Computed values

| Compound | Symmetry | Case | Theory | Result |
|---|---|---|---|---|
| CaZn$_2$MnN$_{16}$H$_{32}$Cl$_8$ | P2/m, #10 | - | r2SCAN+rVV10 | modulus of rigidity 14 GPa |
| Mg$_4$NiAg | P4/mmm, #123 | - | r²SCAN | calculated bandgap 0.00 eV |
| ScY$_6$GaN$_8$ | P3m1, #156 | - | HSE | optical absorption threshold at 10 per micron 3.190 eV; reflectivity R(λ = 589 nm) 21.84 %; optical constant n at 589 nm 2.755; extinction coefficient k at 589 nm 0.010; optical constant n at 193 nm 2.244; extinction coefficient k at 193 nm 1.321 |
| Zr$_2$TaMn | P4mm, #99 | - | r²SCAN | C$_{11}$ 262 GPa; C$_{12}$ 76.3 GPa; C$_{13}$ 100 GPa; C$_{33}$ 154 GPa; C$_{44}$ 54.0 GPa; C$_{66}$ 44.6 GPa |
| rubidium potassium thallium bromide RbK3Tl4Br8 | R-3m | - | r2SCAN+rVV10 | electron band mass 0.45 m_0 |
| A15 Mo$_3$Ge | - | neutral germanium vacancy defect, Ge-rich | r²SCAN | defect formation energy (no ionic relaxation) 3.16 eV; net magnetic moment change Δμ 0.0 μB |
| (O$_2$)PdF$_5$ | P1, #1 | - | HSE | largest magnitude of the magnetisation integrated over one O-centred atomic sphere 0.31 μB |
| Ca$_4$Al$_6$PoO$_{12}$ | I-43m, #217 | - | r²SCAN | EFG tensor eigenvalue V$_{zz}$ for Ca 2.69 ×10²¹ V/m²; asymmetry parameter of the electric field gradient at Ca 0.00; Ca quadrupolar coupling constant C$_Q$ (absolute value) 2.65 MHz; highest nuclear quadrupole resonance frequency of calcium 0.568 MHz; EFG tensor eigenvalue V$_{zz}$ for Al 1.14 ×10²¹ V/m²; asymmetry parameter of the electric field gradient at Al 0.00 |
| Ti$_3$Nb$_2$Pt | Cmmm, #65 | - | r²SCAN | Ti 3d orbital occupancy per atom 2.8; centroid of the occupied Ti 3d PDOS (E$_F$ = 0) -1.52 eV; Nb 4d orbital occupancy per atom 4.5; centroid of the occupied Nb 4d PDOS (E$_F$ = 0) -1.56 eV; Pt 5d orbital occupancy per atom 8.8; centroid of the occupied Pt 5d PDOS (E$_F$ = 0) -4.29 eV |
| HfTa2B4 | Immm | - | r²SCAN | Ta quadrupolar coupling constant C$_Q$ (absolute value) 739 MHz; highest nuclear quadrupole resonance frequency of tantalum 158 MHz |
| Fe$_2$Ga$_3$ | P-3m1, #164 | - | r²SCAN | volume 14.7 Å3/atom |
| Fm-3m SrF2(110) on I-42d CuInS2(101), fit 2 | - | - | r2SCAN+rVV10 with HSE06 band edges | ΔE$_v$ (SrF$_2$ relative to CuInS$_2$) -3.75 eV; ΔE$_c$ (SrF$_2$ relative to CuInS$_2$) 4.13 eV |
| Sn$_3$TeSe$_2$ | P2$_1$/c, #14 | - | r2SCAN+rVV10 | volume 29.1 Å3/atom |
| KZnScS$_3$ | Cmcm, #63 | - | r²SCAN | modulus of rigidity 20 GPa; Young modulus 50 GPa |
| K$_2$AcNpO$_6$ | P2$_1$/c, #14 | - | r²SCAN | effective mass of holes in a direction inclined at 6° to [10−1] 1.5 m_0; valence-band hole effective mass at an angle of 26° to the reciprocal axis a* 1.6 m_0; m$_h$* (∥ b) 1.9 m_0 |
| Sc$_5$Rh$_6$Au | Immm, #71 | - | r²SCAN | modulus of rigidity 56.4 GPa; Young modulus 151 GPa; Poisson coefficient 0.34; density 8.87 g/cc; bulk modulus B 158 GPa; A^U 0.32 |